Computed values

r2SCAN+U+rVV10 predicts that Cu5NiCl12 (C2/m) has a cell volume V (36 atoms) of 747.0 Å³.
DFT-PBE gives Mn3RhN (P-4m2) a cell volume V of 57.90 Å³ and a number of atoms in the cell of 5.
MS1 predicts that HfSiO4 (I41/amd) has a cell volume V (24 atoms) of 257.9 Å³.
DFT-PBEsol predicts that GaAl2N3 (Cmc2_1) has a cell volume V of 258.2 Å³ and a number of formula units Z of 4.
vdW-DF2 gives Se (C2/m) a cell volume V of 133.4 Å³ and a number of atoms in the cell of 4.
PET-OMat-S (machine-learned potential) gives Ba6MgHg (I4/mmm) a cell volume V of 833.7 Å³ and a number of formula units Z of 2.
DFT-PBEsol predicts that Pb6PAs3 (R-3m) has a cell volume V (hexagonal axes) of 965.7 Å³, a number of formula units Z of 3 and a volume per atom of 32.19 Å³.
DFT-PBEsol predicts that InAlN2 (P3m1) has a cell volume V of 51.61 Å³ and a number of formula units Z of 1.
DFT-r2SCAN gives LaErLi2Si2 (P-3m1) a cell volume V (Z = 1) of 127.0 Å³.
PET-OMat-S (machine-learned potential) predicts that BaTi2HfO6 (R32) has a cell volume V (hexagonal axes, Z = 3) of 377.4 Å³.
DFT-r2SCAN predicts that SrLu2Y9Zn2S10 (P4/nmm) has a cell volume V of 1051 Å³, a number of formula units Z of 2 and a volume per atom of 21.89 Å³.
DFT-HSE06 gives Ti3RuRh2 (P4/mmm) a cell volume V (6 atoms) of 86.84 Å³.
r2SCAN+D4 gives P4S16 (P-1) a cell volume V (Z = 1) of 526.0 Å³.
DFT-PBEsol predicts that Pu2SOH2 (P-4m2) has a cell volume V of 89.95 Å³ and a number of formula units Z of 1.
DFT-r2SCAN gives CaIrO3 (Pnma) a cell volume V (20 atoms) of 228.4 Å³.
DFT-PBEsol predicts that FeNiTe2 (P-3m1) has a cell volume V (4 atoms) of 68.35 Å³.
rVV10 predicts that AlB3Sb4 (C2/m) has a cell volume V (32 atoms) of 687.6 Å³ and a volume per atom of 21.49 Å³.
DFT (LDA) predicts that Zn2SeTe (Pmmn) has a cell volume V of 163.5 Å³ and a number of atoms in the cell of 8.
DFT-r2SCAN predicts that PtPdAgIn (Pmmm) has a cell volume V (4 atoms) of 66.51 Å³.
DFT-r2SCAN gives Heusler Ni2TiIn a cell volume V (16 atoms) of 223.2 Å³ and a volume per atom of 13.95 Å³.
DFT-r2SCAN gives In (I4_1/amd) a cell volume V of 110.0 Å³ and a number of atoms in the cell of 4.
SevenNet-l3i5 (machine-learned potential) gives HfSn3O8 (Cmmm) a cell volume V of 304.0 Å³ and a number of atoms in the cell of 24.
DFT-PBEsol predicts that Ta2NbC3 (Immm) has a cell volume V (12 atoms) of 131.6 Å³.
PET-MAD-S 1.6 (machine-learned potential) gives In3TlAl2Sb6 (Pmm2) a cell volume V of 400.9 Å³ and a number of formula units Z of 1.